Computed values

Ca8Fe3N8 (C2/m, no. 12)
functional: r2SCAN meta-GGA
unit cell volume: 600.0 Å³
number of formula units Z: 2
volume per atom: 15.79 Å³

Ca3AsN (Pnma, no. 62)
functional: r2SCAN meta-GGA
conventional cell volume: 425.8 Å³
number of formula units Z: 4

Pb2Mg2STe2Se (Amm2, no. 38)
functional: rSCAN
unit cell volume: 472.4 Å³
number of formula units Z: 2

HgIn2Se2 (R-3m, no. 166)
functional: r2SCAN+rVV10
conventional cell volume (hexagonal axes): 461.7 Å³
number of atoms in the cell: 15

Hf6Nb2CrIn3 (Cmmm, no. 65)
functional: HSEsol
unit cell volume: 476.7 Å³
number of atoms in the cell: 24

Ca3MgAg2 (P4/mmm, no. 123)
functional: r2SCAN+SOC
unit cell volume: 162.3 Å³
number of atoms in the cell: 6

ScTi2B6 (P6/mmm, no. 191)
functional: optB88-vdW
cell volume V: 81.22 Å³
number of formula units Z: 1
volume per atom: 9.024 Å³

Hf6In3C4 (P-6m2, no. 187)
functional: r2SCAN meta-GGA
unit-cell volume: 217.5 Å³
number of atoms in the cell: 13